Calculated properties

crystal  space group  theory  remark  result
trigonal MnTe4Ti  P-3m1, trigonal  r2SCAN+rVV10  -  unit cell volume 162.6 Å³; number of formula units Z 1
Ge2Si  P3m1  DFT-PBE  -  unit cell volume 272.1 Å³; number of atoms in the cell 12; volume per atom 22.68 Å³
marcasite-type NiSb2  -  revPBE  -  unit cell volume 133.8 Å³; number of formula units Z 2; volume per atom 22.30 Å³
cubic AuBr6Cs2Sb  Fm-3m, cubic  r2SCAN+rVV10  -  unit cell volume 1372 Å³; number of atoms in the cell 40
tetragonal ordered Cs0.5Li0.5Cl  P4/nmm, tetragonal  DFT-PBEsol  -  unit cell volume (8 atoms) 219.4 Å³
antiperovskite Ca3SnO  Pm-3m  r2SCAN+rVV10  -  unit cell volume 111.5 Å³; number of atoms in the cell 5
half-Heusler RuTeZr  -  r2SCAN+rVV10  -  unit cell volume 246.8 Å³; number of atoms in the cell 12
rhombohedral AsBiGaIn  R3m, rhombohedral  r2SCAN+D3(BJ)-ATM  -  unit cell volume (hexagonal axes) 357.7 Å³; number of atoms in the cell 12
trigonal AlInN2  P3m1, trigonal  DFT (LDA)  -  unit cell volume 50.72 Å³; number of formula units Z 1
tetragonal MgN4Sc2Sn  I-42m, tetragonal  PET-OMat-S+D3(BJ) (machine-learned potential)  -  unit cell volume 227.6 Å³; number of formula units Z 2
rhombohedral ordered Sn0.4Ge0.6Se0.2Te0.8  R3m, rhombohedral  MACE-MPA-0 (machine-learned potential)  -  unit cell volume (hexagonal axes) 884.1 Å³; number of atoms in the cell 30
Rb4Tl2PbHg8CdS16  F222  r2SCAN+rVV10  -  unit cell volume (128 atoms) 3593 Å³
InAs  Pa-3  DFT-PBE  -  unit cell volume (16 atoms) 429.0 Å³
tetragonal MgNiO2  P4/mmm, tetragonal  r2SCAN+U  -  unit cell volume 36.72 Å³; number of formula units Z 1
orthorhombic AuIrVW  Pmmm, orthorhombic  PET-OMat-S (machine-learned potential)  -  unit cell volume 60.41 Å³; number of atoms in the cell 4
tetragonal Al4As2GeI2  I-4m2, tetragonal  r2SCAN+rVV10  -  unit cell volume (18 atoms) 498.6 Å³
LaRuIrGa2  I-4m2  r2SCAN+SOC  -  unit cell volume (Z = 2) 188.3 Å³
hexagonal Cs3Sb  P63/mmc, hexagonal  PET-OMat-S (machine-learned potential)  -  unit cell volume 449.7 Å³; number of atoms in the cell 8
Zr5Pt  Cmmm  EAM (force field)  doubtful: it relaxed to a cell whose proportions differ from the given one's by over 8%  unit cell volume (12 atoms) 265.2 Å³
tetragonal Au4Ti  I4/m, tetragonal  DFT-HSE06  -  unit cell volume 169.0 Å³; number of atoms in the cell 10; volume per atom 16.90 Å³
orthorhombic Br3IRb4  Cmmm, orthorhombic  DFT-HSE06  -  unit cell volume 715.4 Å³; number of formula units Z 2
tetragonal PdRuTi4  P4/mmm, tetragonal  DFT-PBEsol  -  unit cell volume 90.63 Å³; number of formula units Z 1; volume per atom 15.11 Å³
trigonal NiPb2Se2Te  P3m1, trigonal  DFT-PBEsol  -  unit cell volume 144.1 Å³; number of atoms in the cell 6; volume per atom 24.01 Å³
orthorhombic B4Ir5Lu2  Fmmm, orthorhombic  HSEsol+SOC  -  unit cell volume 578.8 Å³; number of atoms in the cell 44; volume per atom 13.15 Å³
rhombohedral Cu2H8Ra3  R-3m, rhombohedral  DFT-r2SCAN  -  unit cell volume (hexagonal axes) 616.2 Å³; number of formula units Z 3
orthorhombic Au4Mg5Sc  Pmn21, orthorhombic  DFT-r2SCAN  -  unit cell volume (20 atoms) 372.8 Å³
monoclinic ordered CuIn0.5Al0.5O2  C2/m, monoclinic  SevenNet-0 (machine-learned potential)  -  unit cell volume 196.2 Å³; number of atoms in the cell 16; volume per atom 12.27 Å³
trigonal BN2Sc  P3m1, trigonal  PET-OMAD-S (machine-learned potential)  -  unit cell volume 39.94 Å³; number of atoms in the cell 4
monoclinic AlCu4  C2/m, monoclinic  DFT-r2SCAN  -  unit cell volume 122.4 Å³; number of atoms in the cell 10; volume per atom 12.24 Å³
alpha-NaO3V  -  optB88-vdW  -  unit cell volume (40 atoms) 559.2 Å³
monoclinic Se4V3  C2/m, monoclinic  DFT-PBEsol  -  unit cell volume 238.6 Å³; number of formula units Z 2; volume per atom 17.04 Å³
IrSbS  Pca21  DFT-PBEsol  -  unit cell volume 219.2 Å³; number of atoms in the cell 12